Calculated properties

According to r2SCAN on a learned potential's paths, migration of the Zn interstitial in monoclinic ZnAs2 (path: the easiest) has a migration barrier of 0.50 eV.